{"compound": "TiPt2Ga2", "space_group": "Pmmn", "method": "r2SCAN", "ε2^inter(0.5 eV)": 41, "ε2^inter(0.75 eV)": 40, "ε2^inter(1 eV)": 31, "ε2^inter(1.25 eV)": 24, "ε2^inter(1.5 eV)": 25, "ε2^inter(2 eV)": 21}
{"compound": "HoCo3Cu2", "space_group": "P6/mmm", "method": "r2SCAN", "single-crystal elastic constant C11 [GPa]": 223, "single-crystal elastic constant C12 [GPa]": 102, "single-crystal elastic constant C13 [GPa]": 80.1, "single-crystal elastic constant C33 [GPa]": 212, "single-crystal elastic constant C44 [GPa]": 50.4}
{"compound": "HgZn3STe3", "space_group": "R3m, #160", "method": "MS-B86bl", "remark": "doubtful: the cell isn't fully relaxed", "volume [A^3/atom]": 28.2}
{"compound": "vanadium gold carbide (V4AuC3)", "space_group": "P63/mmc, #194", "method": "r2SCAN", "real part of the dielectric function at 633 nm": -7.8, "imaginary permittivity ε″ at 633 nm": 20}
{"compound": "Mg3Zn3SnO8", "space_group": "C2/m", "method": "PBEsol", "remark": "without LO-TO splitting", "highest optical phonon frequency at Γ [cm^-1]": 594}
{"compound": "scandium zirconium niobium germanide (Sc2ZrNbGe2)", "space_group": "P-4m2, #115", "method": "r2SCAN", "ρ [g/cc]": 5.820, "avg. NN distance rNN [Å]": 2.830, "unit-cell parameter a [Å]": 4.002, "lattice parameter c [Å]": 7.468, "average distance from the Zr site to its 8 nearest neighbors [Å]": 2.842}
{"compound": "PdPbF6", "space_group": "R-3", "method": "HSE12s+SOC", "remark": "doubtful: it relaxed to a cell whose proportions differ from the given one's by over 8%; without LO-TO splitting", "highest optical phonon frequency at Γ [cm^-1]": 593}
{"compound": "barium palladium scandium selenide (BaPdScSe3)", "space_group": "P21/m, #11", "method": "HSE06", "calculated bandgap energy [eV]": 0.00}
{"compound": "yttrium rhodium silicide (YRh2Si2)", "space_group": "P4/nmm, #129", "method": "r2SCAN", "bulk modulus K [GPa]": 168}
{"compound": "Pd4Ag4Au5", "space_group": "I4/m", "method": "r2SCAN", "unscreened Drude ħω_p [eV]": 5.30, "minimum unscreened plasma energy over polarizations [eV]": 5.05, "plasmonic quality factor −ε1/ε2 at 633 nm": 0.63, "percentage of solar radiation absorbed by an opaque slab [%]": 31, "T_lum (film thickness 10 nm) [%]": 30, "width of the hyperbolic region [eV]": 0.00}
{"compound": "La-Tl compound La3Tl", "space_group": "Pm-3m, #221", "method": "r2SCAN", "ε2^inter(3 eV)": 8.5, "ε2^inter(5 eV)": 7.2}
{"compound": "thallium plutonium tin chloride (TlPuSn2Cl8)", "space_group": "P-1, #2", "method": "r2SCAN+rVV10", "site-projected magnetic moment of Pu [μB]": 4.71}